DFT results

| compound | space group | case | functional | remark | result | experiment |
|---|---|---|---|---|---|---|
| AgAu$_{3}$Cu$_{3}$ | I4mm | - | MACE-MPA-0 (machine-learned potential) | - | G$_{VRH}$ 24.75 GPa; VRH Young's modulus 69.50 GPa; single-crystal elastic constant C11 147.1 GPa; single-crystal elastic constant C12 97.36 GPa; single-crystal elastic constant C13 117.0 GPa; single-crystal elastic constant C33 125.8 GPa | - |
| CoPtSi$_{2}$Sr$_{2}$ | P$\bar{4}$m2 | -0.8% biaxial strain in the (001) plane | PBEsol | - | average DOS within approximately ±0.2 eV of the Fermi level 0.428 states/eV per atom; strain energy per atom 0.966 meV atom⁻¹; average in-plane stress (tensile positive) -1.013 GPa | - |
| AlHfMo | Cmcm | (011) face | r2SCAN | - | electron work function 3.90 eV | - |
| CuLa$_{8}$Sn$_{2}$ | P$\bar{1}$ | (010) face, 6.4 Å film | PBEsol | - | average DOS within approximately ±0.2 eV of the Fermi level 1.052 states/eV per atom | - |
| Na$_{3}$O$_{6}$PdSr$_{2}$ | C2/m | - | HSE06 | - | computed band gap 0.58 eV | - |
| As$_{2}$Cd | I4$_{1}$22 | +2% biaxial strain in the (110) plane | LDA | doubtful: the gap is so narrow that the bands may be crossed or inverted | computed band gap 0.08 eV | unstrained As2Cd (tetragonal, I4122): band gap 1.0 eV |
| monolayer WSSe (Se side down) on AuIn2(111) | - | - | r²SCAN+rVV10 | - | work per unit area to rigidly separate the interface 0.410 J/m2; interfacial spacing 2.97 Å; contact work function 4.21 eV; vacuum level with the sheet relative to that without it 0.644 eV | - |
| Ni$_{3}$Pd$_{3}$S$_{8}$ | R$\bar{3}$m | - | r2SCAN | - | mean Ni Bader volume 9.4 Å^3; mean Pd Bader volume 17.6 Å^3; mean S Bader volume 18.7 Å^3 | - |